* Ca2RhO3 (Immm): r²SCAN visible transmittance T_vis at a film thickness of 10 nm 86 %, hyperbolic spectral bandwidth Δ(ħω) 1.58 eV, average interband ε₂ between 800 and 2500 nm 3.5
* AcPdGa (P-6m2): r²SCAN visible transmittance T_vis at a film thickness of 10 nm 46 %, hyperbolic spectral bandwidth Δ(ħω) 0.00 eV, average interband ε₂ between 800 and 2500 nm 39
* AuGeS (Amm2): r²SCAN visible transmittance T_vis at a film thickness of 10 nm 51 %, hyperbolic spectral bandwidth Δ(ħω) 0.54 eV, average interband ε₂ between 800 and 2500 nm 3.2
* LaTh4Se5 (C2/m): r2SCAN+rVV10 visible transmittance T_vis at a film thickness of 10 nm 64 %, hyperbolic spectral bandwidth Δ(ħω) 0.00 eV, average interband ε₂ between 800 and 2500 nm 27
* Ba3Lu2O7 (I4/mmm): r²SCAN visible transmittance T_vis at a film thickness of 10 nm 94 %, hyperbolic spectral bandwidth Δ(ħω) 0.03 eV, average interband ε₂ between 800 and 2500 nm 9.2
* K4PdO4 (I4/m): r²SCAN visible transmittance T_vis at a film thickness of 10 nm 85 %, hyperbolic spectral bandwidth Δ(ħω) 0.49 eV, average interband ε₂ between 800 and 2500 nm 3.6
* Ba4SrBi3O12 (C2/m): r²SCAN visible transmittance T_vis at a film thickness of 10 nm 71 %, hyperbolic spectral bandwidth Δ(ħω) 0.65 eV, average interband ε₂ between 800 and 2500 nm 0.09
* Y2ScHfN4 (P2/m): r²SCAN visible transmittance T_vis at a film thickness of 10 nm 94 %, hyperbolic spectral bandwidth Δ(ħω) 0.00 eV, average interband ε₂ between 800 and 2500 nm 0.95